Calculated properties

| Crystal | Space group | Theory | Remark | Result |
|---|---|---|---|---|
| LiCoC4O4 | I-4m2 | DFT (PBEsol) | - | volume of the conventional unit cell 266.5 Å³; number of formula units Z 2 |
| CdHg3Se4 | P-43m | DFT (PBEsol) | - | volume of the unit cell 230.6 Å³; number of atoms in the cell 8 |
| NbFe2Au8 | C2/m | r2SCAN meta-GGA | - | conventional cell volume 366.6 Å³; number of formula units Z 2 |
| AuBO2 | Fmmm | N12 | - | volume of the unit cell (32 atoms) 446.3 Å³ |
| RhSbAs | P21/c | r2SCANh | - | cell volume (Z = 4) 233.6 Å³ |
| Mg2InAl3O8 | Cm | DFT (PBEsol) | - | cell volume (28 atoms) 292.8 Å³; volume per atom 10.46 Å³ |
| Ni3AlBi | P-6m2 | DFT (PBE) | - | cell volume V (Z = 1) 77.73 Å³; volume per atom 15.55 Å³ |
| Ta4Si3 | P-31m | r2SCAN meta-GGA | - | unit cell volume 545.3 Å³; number of atoms in the cell 35 |
| Hf3ZrGe4Sb4 | I4mm | r2SCAN meta-GGA | - | unit cell volume 499.8 Å³; number of formula units Z 2; volume per atom 20.83 Å³ |
| Co4GeSi3 | R3 | DFT (PBEsol) | - | conventional cell volume (hexagonal axes, 24 atoms) 261.4 Å³ |
| Cu6Au8Ga | R-3 | r2SCAN meta-GGA | - | unit cell volume (hexagonal axes, 45 atoms) 728.6 Å³ |
| TlMo(PO4)3 | R-3 | r2SCAN meta-GGA | - | volume of the conventional unit cell (hexagonal axes, 102 atoms) 1471 Å³ |
| C6H10ClNO | C2/c | r2SCAN+rVV10 | - | cell volume V 1376 Å³; number of formula units Z 8 |
| LiKAl2S4 | I-4 | PET-MAD-S 1.6 (machine-learned potential) | - | cell volume (16 atoms) 363.3 Å³ |
| Sn2Te2S | C2/m | DFT-LDA | - | volume of the conventional unit cell (10 atoms) 272.4 Å³ |
| RuPtNi3Al5 | P4mm | PET-OMat-S (machine-learned potential) | - | volume of the unit cell 128.9 Å³; number of formula units Z 1; volume per atom 12.89 Å³ |
| HfZrN2 | P4/mmm | PET-OMat-S (machine-learned potential) | - | cell volume 47.55 Å³; number of atoms in the cell 4; volume per atom 11.89 Å³ |
| Zr2TcCd | P4/mmm | r2SCAN meta-GGA | - | conventional cell volume (Z = 1) 79.08 Å³ |
| Pd6PtZn2 | P42/mnm | r2SCAN meta-GGA | - | volume of the unit cell 263.2 Å³; number of formula units Z 2 |
| HfWO4 | P21/c | r2SCAN meta-GGA | - | volume of the conventional unit cell (Z = 4) 281.3 Å³ |
| HfZrCN | P21/m | DFT (PBEsol) | - | conventional cell volume 96.40 Å³; number of formula units Z 2; volume per atom 12.05 Å³ |
| MgAg2SiSe4 | Pmn21 | HSE06 hybrid DFT | - | volume of the unit cell (16 atoms) 405.4 Å³ |
| purple plague (AuAl2) | Fm-3m | r2SCAN meta-GGA | - | volume of the conventional unit cell 216.5 Å³; number of atoms in the cell 12 |
| rutile vanadium dioxide | P42/mnm | DFT-LDA | doubtful | volume of the conventional unit cell (Z = 2) 55.88 Å³ |
| NaNb4O5F | P4/mmm | optB88-vdW | - | volume of the conventional unit cell 143.8 Å³; number of atoms in the cell 11 |
| Li2HfBr6 | P-31m | rev-vdW-DF2 | - | volume of the conventional unit cell 238.5 Å³; number of formula units Z 1 |
| Co2NiRh | I-4m2 | r2SCAN meta-GGA | - | volume of the unit cell 93.60 Å³; number of atoms in the cell 8 |
| BaLaMn2Se5 | P4/mmm | r2SCAN+rVV10 | - | conventional cell volume (9 atoms) 235.4 Å³ |
| TiWCN | R3m | DFT (PBEsol) | - | volume of the unit cell (hexagonal axes, Z = 3) 118.8 Å³ |
| Na2SrSnCl6 | R3 | r2SCAN meta-GGA | - | unit cell volume (hexagonal axes, 30 atoms) 846.9 Å³ |
| Ru3CuAl4 | P2/m | DFT (PBEsol) | - | conventional cell volume 106.8 Å³; number of atoms in the cell 8 |
| Cr2SiB2 | Cmmm | r2SCAN meta-GGA | - | unit cell volume 87.50 Å³; number of formula units Z 2; volume per atom 8.750 Å³ |